DFT results

compound & space group & case & functional & ε∞ used in AMSET \\
\hline
ordered Mg0.8Cd0.2Te & P3m1 & - & perturbation theory (r2SCAN) & 5.4 \\
Na6LaBi3 & R-3m & temperature: 900, bands: hse06, carriers: electrons, doping: 19 & perturbation theory (r2SCAN) & 11.7 \\
chalcopyrite AgAlS2 & - & temperature: 600, bands: hse06, carriers: holes, doping: 19 & perturbation theory (r2SCAN) & 5.3 \\
Nb2Ni3Se8 & Pbam & - & perturbation theory (r2SCAN) & 16.4 \\
Cd5Te4S & R3m & - & perturbation theory (r2SCAN) & 7.3 \\
antifluorite Mg2Ge & Fm-3m & temperature: 600, bands: hse06, carriers: electrons, doping: 19 & perturbation theory (r2SCAN) & 13.0 \\
Bi6TeO12 & P-1 & - & perturbation theory (r2SCAN) & 5.2 \\
CuGaSnTe4 & I-4 & temperature: 600, bands: hse06, carriers: electrons, doping: 19 & perturbation theory (r2SCAN) & 12.2 \\
PtSbAs & P213 & temperature: 900, bands: hse06, carriers: holes, doping: 19 & perturbation theory (r2SCAN) & 28.0 \\
Ga2Te5 & C2/m & temperature: 600, bands: hse06, carriers: holes, doping: 19 & perturbation theory (r2SCAN) & 12.3 \\